r²SCAN+U run on hexagonal Zn2Ni3O8 in P6_3mc finished: first-neighbor distance r(Ni–O) = 1.84 angstrom, first-neighbor distance r(Zn–O) = 1.89 angstrom
r²SCAN+rVV10 run on monoclinic SrLaCuSe3 in P2_1/m finished: first-neighbor distance r(Cu–Se) = 2.48 angstrom, first-neighbor distance r(La–Se) = 2.93 angstrom, first-neighbor distance r(Sr–Se) = 3.15 angstrom
r2SCAN meta-GGA run on trigonal TbHoO2(CN2) in P3m1 finished: first-neighbor distance r(C–N) = 1.23 angstrom, first-neighbor distance r(Ho–O) = 2.22 angstrom, first-neighbor distance r(Tb–O) = 2.23 angstrom
r2SCAN meta-GGA run on Zr2Ni3 in Fdd2 finished: Ni–Ni nearest-neighbor distance = 2.40 angstrom, first-neighbor distance r(Zr–Ni) = 2.55 angstrom
r²SCAN+U run on triclinic V3O5 in P-1 finished: first-neighbor distance r(V–O) = 1.74 angstrom
r2SCAN meta-GGA run on rhombohedral BaCa2La in R3m finished: first-neighbor distance r(Ca–La) = 3.87 angstrom, Ba–Ba nearest-neighbor distance = 4.01 angstrom
r2SCAN meta-GGA run on KCoZrS3 in Cmcm finished: first-neighbor distance r(Co–S) = 2.25 angstrom, first-neighbor distance r(Zr–S) = 2.59 angstrom, first-neighbor distance r(K–S) = 3.14 angstrom
r²SCAN+rVV10 run on orthorhombic ZrNBr in Pmmn finished: first-neighbor distance r(Zr–N) = 2.14 angstrom, first-neighbor distance r(Zr–Br) = 2.76 angstrom